Computed values

crystal  space group  case  theory  upper bound over lower bound of the lowest forbidden phonon frequency range (DFT-r2SCAN, 1 if there is none)  zero-point energy (r2SCAN) [meV/atom]  harmonic vibrational entropy at 298 K from r2SCAN [J/(mol K)]  germanium phonon band centre ωav (r2SCAN) [cm-1]  r²SCAN average force constant of germanium [N/m]  one-dimensional root-mean-square displacement of germanium at 0 K from r2SCAN [Å]
hexagonal Be2Ge2Hf3Te2Zr  P-6m2  element: Ge  r2SCAN+rVV10, harmonic  1.07  42.8  294  215  233  0.0353